Crystal & Symmetry & System & Theory & Remark & Result \\
\hline
P1 Pd1 Y1 & P6$_{3}$/mmc, No. 194 & +3% equibiaxial strain in (0001), other strain components zero & PET-OMat-S (machine-learned potential) & - & lowest optical phonon frequency at Γ (imaginary shown as negative) 46.44 cm-1 \\
Hf2 Ni3 Si4 & Cmce, No. 64 & - & r2SCAN & - & Hf 5d contribution to N(E$_{F}$) in states per eV per Hf atom 0.53; Ni 3d contribution to N(E$_{F}$) in states per eV per Ni atom 0.36; Si 3p contribution to N(E$_{F}$) in states per eV per Si atom 0.15 \\
tetragonal copper indium diselenide (101) on hexagonal tungsten diselenide (0001) & - & - & r2SCAN+rVV10 with HSE06 band edges & - & VBO (CuInSe$_{2}$ − WSe$_{2}$) -0.494 eV; CBO (CuInSe$_{2}$ − WSe$_{2}$) -1.17 eV \\
Ba6 Ga5 O1 & R$\bar{3}$c, No. 167 & - & r2SCAN & - & 2p orbital population per O atom (occupied states) 5.3; normalized first moment of the occupied O 2p projected density of states about E$_{F}$ -3.99 eV \\
La1 Rh2 Zn9 & I4$_{1}$/amd, No. 141 & - & r2SCAN & - & volume-specific absorption cross-section σ$_{abs}$/V of a small sphere in H₂O (400–700 nm) 18 μm²/μm³; volume-specific absorption cross-section σ$_{abs}$/V of a small sphere in H₂O (700–1350 nm) 4.2 μm²/μm³ \\
As1 Cs1 K1 Na1 & P$\bar{3}$m1, No. 164 & - & MACE-MPA-0 (machine-learned potential) & without LO-TO splitting & highest phonon wavenumber at q = 0 (without LO–TO splitting) 151 cm-1 \\
As7 In24 Te24 W1 & Cm, No. 8 & - & r2SCAN+rVV10 & - & density ρ 5.86 g/cc; E$_{hull}$ (compound itself excluded from the hull) 88 meV atom⁻¹; E$_{coh}$ 3.05 eV atom⁻¹ \\
Fe1 La2 Mg1 O6 & C2/m, No. 12 & - & r2SCAN & doubtful: the run may have ended in a false, metastable or unconverged electronic or spin state & N(E) within ~0.2 eV of E$_{F}$ 0.418 states/eV per atom; spin polarisation of the electronic states near the Fermi level -100 % \\
In4 La1 Pd1 & Cmcm, No. 63 & - & r2SCAN+rVV10 & - & magnetic moment 0.00 μB/atom \\
(101)-oriented CH$_{3}$NH$_{3}$AsO$_{2}$·H$_{2}$O surface & P2$_{1}$, No. 4 & top layer 2 H, then O & r2SCAN+rVV10 & - & direction-averaged surface stress (tensile positive) 0.1 N/m \\
Al1 In1 Te2 & I4/mcm, No. 140 & - & r2SCAN+rVV10 & - & bulk modulus −V(∂P/∂V) 27.3 GPa \\
Cs1 Ge1 O1 Rb1 Se2 & P$\bar{1}$, No. 2 & - & r2SCAN+rVV10 shifted to the HSE06 gap & - & direct optical absorption onset E$_{onset}$ at 1 μm⁻¹ 3.57 eV; calculated blueshift of the absorption onset from the bandgap 0.25 eV; direct optical absorption onset E$_{onset}$ at 10 μm⁻¹ 4.05 eV; coefficient of direct absorption for 589 nm light 0.00 per μm; limiting efficiency of a 0.5-micrometre-thick solar cell based on the direct absorption spectrum 0.9 % \\
Hg8 Mn1 Te12 Zn3 & P1, No. 1 & - & r2SCAN+rVV10 & - & maximum local magnetic moment 4.32 Bohr magnetons; spontaneous magnetization 0.00 T; energy of the lowest non-ferromagnetic order relative to the ferromagnetic state -5 meV per magnetic atom \\
Ga2 Sc2 Zn3 & C2/m, No. 12 & - & r2SCAN & - & calculated E$_{gap}$ 0.00 eV \\
hexagonal molybdenum ditelluride (0001) with a hexagonal tantalum diboride (0001) overlayer & - & - & r2SCAN+rVV10 & - & smallest cross-interface atomic separation 2.83 Å; interface dipole Δ 0.551 eV \\
Li4UO5 & I4/m & +0.75% biaxial strain in the (001) plane & HSE06 & - & cell volume per atom 10.0 Å^3/atom \\
Ni2 Pd7 Sb1 Sn2 & P$\bar{3}$m1, No. 164 & under 12 GPa & r2SCAN & - & N(E) within ~0.4 eV of E$_{F}$ 0.458 states/eV per atom \\
Er1 Hg1 & Pm$\bar{3}$m, No. 221 & - & r2SCAN & - & density of states at the Fermi level 0.61 per eV per atom \\
Cl8 Cs3 Rb1 Zn2 & P$\bar{3}$m1, No. 164 & - & r2SCAN+rVV10 & - & mean atoms-in-molecules (AIM) basin volume for Cs 41.6 Å3; mean atoms-in-molecules (AIM) basin volume for Rb 24.9 Å3; mean atoms-in-molecules (AIM) basin volume for Zn 12.5 Å3; mean atoms-in-molecules (AIM) basin volume for Cl 37.1 Å3 \\
Ba2 Lu1 O6 Ru1 & Fm$\bar{3}$m, No. 225 & P$\bar{1}$ before relaxation & HSE06 & not the ground state & calculated E$_{gap}$ 2.07 eV \\
Ir6 Mg5 Ti1 & Immm, No. 71 & - & r2SCAN & - & Re ε$_{r}$ at 633 nm wavelength 0.51; ε$_{2}$ at 633 nm 15 \\
Mn4 Ru1 Ta5 & P4/mmm, No. 123 & - & r2SCAN & - & bulk elastic modulus 259 GPa \\
Ge1 S2 Sc2 Te2 & Imm2, No. 44 & ε_[010] = +0.75%, uniaxial & PBE0 & - & calculated lowest direct band-gap energy E$_{dir}$ 1.373 eV \\
BiNbF10 & P-1 & - & r2SCAN+rVV10 and r2SCAN & - & electron Fröhlich coupling constant 7.03; dimensionless Fröhlich hole–phonon coupling constant 15.2; effective LO phonon energy ħω_LO 39 meV \\